Simulation summary

At the DFT (r2SCAN) level, the (310) cubic Bi<sub>12</sub>SnO<sub>20</sub> surface (space group I23) (terminated by Bi (out of Bi<sub>2</sub>O<sub>4</sub>), with a half layer of O, O, 2 O, a half layer of O, BiO<sub>4</sub> (out of Bi<sub>2</sub>O<sub>4</sub>) and Bi<sub>2</sub>O beneath) shows an azimuthally averaged tensile surface stress of 0.2 N/m. At the DFT (r2SCAN) level, tetragonal Y<sub>2</sub>Pt<sub>4</sub>InSn<sub>3</sub> (space group P-4m2) shows a calculated density of 10.9 g/cm^3. According to DFT (r2SCAN), orthorhombic W<sub>2</sub>Si (space group Fddd) has a calculated density of 15.21 g/cm^3, a decomposition energy ΔE<sub>d</sub> (compound minus competing phases) of -1 meV atom⁻¹, a cohesive energy E<sub>c</sub> of 7.03 eV/atom and a N(E<sub>F</sub>) of 0.39 per eV per atom. At the DFT (r2SCAN) level, tetragonal LuBi<sub>2</sub>O<sub>4</sub>Cl (space group P4/mmm) shows a specific heat at constant volume at 298 K of 0.245 J g⁻¹ K⁻¹. According to DFT (r2SCAN), orthorhombic Mo<sub>2</sub>IrB<sub>2</sub> (space group Pnnm) has an elastic constant C<sub>44</sub> of 193 GPa, an elastic constant C<sub>55</sub> of 190 GPa and an elastic constant C<sub>66</sub> of 146 GPa. At the DFT-PBEsol level, the (110) tetragonal MgSc<sub>2</sub>Fe surface (space group P4/mmm) (film thickness 8.8 Å) shows a theoretical energy gap of 0.00 eV. At the r2SCAN+rVV10 level, rhombohedral La<sub>6</sub>MoO<sub>12</sub> (space group R-3) shows a cell volume per atom of 15.8 Å3/atom. According to DFT (r2SCAN), monoclinic La<sub>8</sub>NiCu<sub>2</sub> (space group C2/m) has an elastic constant C<sub>46</sub> of 3.9 GPa.